Simulation summary

r2SCAN+U shifted to the HSE06 gap predicts that La2ZnMnO6 (R-3) has a refractive index extrapolated to infinite wavelength of 2.30, an optical dielectric constant of 5.29, a 589 nm refractive index of 2.40, a Δn(λ → ∞) of 0.052, a birefringence value (Δn) at λ = 589 nm of 0.058 and a reciprocal dispersive power of 17.
HSE06 gives CaV3(P2O7)2 (P21/c) a largest absolute integrated magnetization in any V atomic sphere of 2.26 Bohr magnetons.